DFT results

Compound & Space group & Functional & Result & experiment \\
\hline
trigonal Sr$_3$SeTe$_2$ & P$\bar{3}$m1, No. 164 & DFT (r2SCAN) & min. optical phonon freq. at Γ (imag. as negative) 66.05 cm^-1; average linear thermal expansion coefficient at 300 K 14.68 ppm/°C; CTE perpendicular to c at 300 K 15.00 ppm/°C; linear expansion coefficient α$_{∥c}$ at 300 K 14.05 ppm/°C; heat-capacity-weighted average of the mode Grüneisen parameters at 300 K 1.454; C$_p$(300 K) 149.28 J/(mol K) & - \\
quartz-type boron arsenate (BAsO4) & - & DFT (r2SCAN) & S$_{vib}$(50 K) 3.6 J/(mol K); S$_{vib}$(100 K) 16.8 J/(mol K); S$_{vib}$(200 K) 49.2 J/(mol K); S$_{vib}$(298 K) 79.2 J/(mol K); S$_{vib}$(600 K) 155.4 J/(mol K); S$_{vib}$(1000 K) 223.8 J/(mol K) & - \\
tetragonal ScPt$_5$P & P4/mmm, No. 123 & DFT (r2SCAN) & hull distance 0.0 meV/atom; cohesive energy 6.03 eV per atom; electronic DOS g(E$_F$) 0.17 per eV per atom; Sommerfeld constant without mass enhancement 2.73 mJ/(mol K²); density 16.05 g/cc; spin-orbit-corrected formation energy per atom -0.872 eV per atom & - \\
wurtzite AlAs & P63mc & DFT (r2SCAN) & S$_{vib}$(50 K) 4.4 J/(mol K); S$_{vib}$(100 K) 15.4 J/(mol K); S$_{vib}$(200 K) 36.8 J/(mol K); S$_{vib}$(298 K) 53.4 J/(mol K); S$_{vib}$(600 K) 85.8 J/(mol K); S$_{vib}$(1000 K) 110.8 J/(mol K) & AlAs (cubic, F-43m): standard entropy = 60.2 J/(mol K) (298 K) \\
orthorhombic VSn$_2$ & Fddd, No. 70 & PBEsol+DMFT at 600 K with a fixed double counting & relative DMFT spectral weight of the magnetic ions at the poorer gap edge (taken as 0 for no gap or a gap set by a wide band) 0.00 %; electronic heat capacity coefficient by DMFT 9.21 mJ/(mol K²) & - \\
orthorhombic K$_2$SiP$_2$ & Ibam, No. 72 & r²SCAN+rVV10 & C$_V$,m at 50 K 35.5 J/(mol K); C$_V$,m at 100 K 70.0 J/(mol K); C$_V$,m at 200 K 100.0 J/(mol K); C$_V$,m at 298 K 111.5 J/(mol K); C$_V$,m at 600 K 121.0 J/(mol K); C$_V$,m at 1000 K 123.5 J/(mol K) & - \\
tetragonal PdInTaO$_6$ & P4$_2$nm, No. 102 & DFT (r2SCAN) & S$_{vib}$(50 K) 9.0 J/(mol K); S$_{vib}$(100 K) 38.7 J/(mol K); S$_{vib}$(200 K) 106.2 J/(mol K); S$_{vib}$(298 K) 166.5 J/(mol K); S$_{vib}$(600 K) 298.8 J/(mol K); S$_{vib}$(1000 K) 407.7 J/(mol K) & - \\
cubic Sc$_6$Ni$_{16}$Ga$_7$ & Fm$\bar{3}$m, No. 225 & DFT (r2SCAN) & hull distance 0.0 meV/atom; cohesive energy 4.64 eV per atom; electronic DOS g(E$_F$) 0.77 per eV per atom; Sommerfeld constant without mass enhancement 52.8 mJ/(mol K²); density 7.22 g/cc & - \\